LaIr<sub>2</sub>Zn<sub>2</sub> intermetallic (I4/mmm) / DFT-HSE06 / unit cell volume 187.0 Å³ / number of formula units Z 2 / volume per atom 18.70 Å³
PbZnS<sub>2</sub> (lead zinc sulfide) (R3m) / DFT-r2SCAN / unit cell volume (hexagonal axes, 12 atoms) 289.5 Å³
U2Fe3Sn (P63/mmc) / MACE-MPA-0 (machine-learned potential) / unit cell volume 199.0 Å³ / number of atoms in the cell 12 / volume per atom 16.58 Å³
YNi<sub>2</sub>Al<sub>3</sub> intermetallic (P6/mmm) / DFT-r2SCAN / unit cell volume (6 atoms) 94.08 Å³
Ta<sub>3</sub>Si<sub>2</sub> (tantalum silicide) (P4/mbm) / DFT-HSE06 / unit cell volume 155.9 Å³ / number of formula units Z 2
Ni<sub>3</sub>Mn<sub>2</sub>TeO<sub>8</sub> (R-3m) / r2SCAN+U / unit cell volume (hexagonal axes, 42 atoms) 480.1 Å³
HfIr<sub>2</sub>Cu intermetallic (P4/mmm) / DFT-r2SCAN / unit cell volume (Z = 1) 59.42 Å³
Hf<sub>2</sub>Ge (hafnium germanide) (I4/mcm) / DFT-PBEsol / unit cell volume 225.4 Å³ / number of formula units Z 4
Ba2ZrFeO6 (Fm-3m) / DFT-r2SCAN / unit cell volume (40 atoms) 537.4 Å³
AgCuAl intermetallic (P3m1) / DFT-PBEsol / unit cell volume 43.61 Å³ / number of formula units Z 1
TaMo (P4/nmm) / DFT-PBE / unit cell volume 67.81 Å³ / number of atoms in the cell 4
Ba<sub>2</sub>H<sub>3</sub>Cl (P-3m1) / DFT-r2SCAN / unit cell volume 123.7 Å³ / number of formula units Z 1
ScTaO4 (P21/c) / DFT-PBE / unit cell volume 288.2 Å³ / number of formula units Z 4
Ti<sub>4</sub>Zn intermetallic (I4/mmm) / MACE-MPA-0 (machine-learned potential) / unit cell volume 166.5 Å³ / number of atoms in the cell 10 / volume per atom 16.65 Å³
Bi2Cd3OF10 (Pm) / r2SCAN+rVV10 / unit cell volume (Z = 1) 216.0 Å³
ScAl<sub>3</sub>N<sub>4</sub> (scandium aluminum nitride) (P-43m) / DFT-PBEsol / unit cell volume 90.92 Å³ / number of atoms in the cell 8
Hf<sub>2</sub>SnS<sub>4</sub>Se<sub>2</sub> (P-3m1) / SevenNet-0+D3(BJ) (machine-learned potential) / unit cell volume (Z = 1) 204.9 Å³
1T-tin(IV) selenide / optB88-vdW / unit cell volume (Z = 1) 80.46 Å³
CClN (P4/nmm) / r2SCAN+D3(BJ) / unit cell volume 122.2 Å³ / number of formula units Z 2
PtO (Fm-3m) / OFR2 / unit cell volume (8 atoms) 95.01 Å³
GaAlAsSb (P3m1) / PET-OMat-S (machine-learned potential) / unit cell volume 106.8 Å³ / number of atoms in the cell 4 / volume per atom 26.70 Å³
ZrSnO<sub>4</sub> (zirconium tin oxide) (I4<sub>1</sub>/a) / DFT-PBEsol / unit cell volume 271.1 Å³ / number of atoms in the cell 24
Mg<sub>7</sub>Al<sub>22</sub>O<sub>40</sub> (magnesium aluminum oxide) (Cm) / DFT-r2SCAN / unit cell volume 1292 Å³ / number of formula units Z 2 / volume per atom 9.360 Å³
SrCa2Au (P4mm) / DFT-r2SCAN / unit cell volume (Z = 1) 140.1 Å³